First-principles data

| formula | space group | functional | result |
|---|---|---|---|
| monoclinic Pt₃SSe₅ | Cm, no. 8 | PBE+D3(BJ) | unit cell volume 348.9 Å³; number of atoms in the cell 18; volume per atom 19.38 Å³ |
| orthorhombic KLi₂FeO₃ | Cmcm, no. 63 | r²SCAN+U | cell volume V 337.4 Å³; number of atoms in the cell 28; volume per atom 12.05 Å³ |
| CaVIn9 | P63/mmc | PBE | unit cell volume (22 atoms) 585.9 Å³ |
| orthorhombic W₂S₃Te | Pmn2₁, no. 31 | vdW-DF2 | unit cell volume (12 atoms) 273.4 Å³ |
| tetragonal Sr₈Sb₅I | I4̄, no. 82 | r²SCAN+rVV10 | unit cell volume (Z = 2) 996.5 Å³ |
| orthorhombic BaMgS₂ | Cmcm, no. 63 | PBEsol | conventional cell volume 407.9 Å³; number of atoms in the cell 16; volume per atom 25.49 Å³ |
| Sc6SiTe5 | C2/m | SevenNet-0 (machine-learned potential) | volume of the unit cell 592.4 Å³; number of formula units Z 2 |
| rhombohedral Nb₃Co₃Al₂ | R32, no. 155 | r2SCAN | volume of the unit cell (hexagonal axes, Z = 3) 339.1 Å³ |
| HfTaGa | Ima2 | r²SCAN+D3(BJ)-ATM+SOC | unit cell volume 213.6 Å³; number of atoms in the cell 12 |
| monoclinic PdGeS₄ | P2/m, no. 10 | rev-vdW-DF2 | unit cell volume 117.8 Å³; number of atoms in the cell 6 |
| tetragonal FeNi₂RhN | P4/mmm, no. 123 | r2SCAN | unit cell volume (5 atoms) 54.25 Å³; volume per atom 10.85 Å³ |
| rock-salt TaC | Fm3̄m, no. 225 | PBE | volume of the conventional unit cell 89.76 Å³; number of atoms in the cell 8 |
| Sn | Pm-3m | RPBE+D3 | cell volume V (1 atom) 29.20 Å³ |
| tetragonal PbSiP₂ | I4̄2d, no. 122 | r²SCAN+SOC | volume of the unit cell (16 atoms) 362.9 Å³ |
| orthorhombic LaRu₂AsN | Cmcm, no. 63 | r2SCAN | conventional cell volume (20 atoms) 323.4 Å³ |
| tetragonal Ca₃LaFe₄C₄ | I4mm, no. 107 | r²SCAN+SOC | volume of the conventional unit cell (Z = 2) 391.5 Å³; volume per atom 16.31 Å³ |
| tetragonal Cs₂SeCl₂Br₄ | I4/mmm, no. 139 | HSE06 | cell volume 644.1 Å³; number of formula units Z 2; volume per atom 35.78 Å³ |
| triclinic C₁₀H₂₆Cu₃N₄O₂₀ | P1̄, no. 2 | r²SCAN+U+rVV10 | unit cell volume 562.0 Å³; number of formula units Z 1 |
| monoclinic Cs₂Ag₃I₂Br₃ | C2/m, no. 12 | SevenNet-0 (machine-learned potential) | unit cell volume (20 atoms) 783.4 Å³ |
| SeO3 | P21/c | PET-OMat-S+D3(BJ) (machine-learned potential) | unit cell volume (Z = 4) 247.0 Å³; volume per atom 15.44 Å³ |
| Ca2HfSnO6 | Fm-3m | PBEsol | conventional cell volume (Z = 4) 527.8 Å³; volume per atom 13.19 Å³ |
| tetragonal Ag₆CdGe | P4/mmm, no. 123 | HSE06 | unit cell volume 144.1 Å³; number of formula units Z 1 |
| monoclinic Fe₃CoRh₄As₈ | Cm, no. 8 | PET-OMat-S (machine-learned potential) | cell volume (Z = 2) 471.4 Å³ |
| orthorhombic BaCa₂Zr₂O₇ | Imm2, no. 44 | r2SCAN | conventional cell volume (24 atoms) 350.6 Å³ |
| tetragonal BaSrTi₂O₆ | I4mm, no. 107 | HSE06 | volume of the conventional unit cell (20 atoms) 247.4 Å³ |
| ReO3-type WO₃ | - | PBEsol | unit cell volume (4 atoms) 55.23 Å³ |
| hexagonal CdSnSSe | P6₃mc, no. 186 | r²SCAN+rVV10 | volume of the conventional unit cell (8 atoms) 233.1 Å³; volume per atom 29.14 Å³ |
| rhombohedral (H₃O)BF₄ | R3, no. 146 | r²SCAN+rVV10 | conventional cell volume (hexagonal axes, 27 atoms) 298.1 Å³ |
| Ge3Pb3C2 | Pmm2 | PBEsol | unit cell volume (Z = 1) 168.4 Å³ |
| tetragonal Ge₅C₃ | I4̄2m, no. 121 | rev-vdW-DF2 | unit cell volume (16 atoms) 236.2 Å³ |
| Au2HgPbTe4 | I-42m | PBEsol | conventional cell volume 533.9 Å³; number of formula units Z 2; volume per atom 33.37 Å³ |
| orthorhombic Pd₃Ga₂B | Pmm2, no. 25 | PET-OMat-S (machine-learned potential) | conventional cell volume 85.56 Å³; number of formula units Z 1 |